Crystal & Theory & Remark & Valence offset (film less substrate) [eV] & Conduction offset (film less substrate) [eV] \\
\hline
CuCl (100) (F-43m) on top of ZnSiAs2 (100) (I-42d), coincidence cell 3 & r2SCAN+rVV10 & this method missed its lab check & 0.18 & -0.25 \\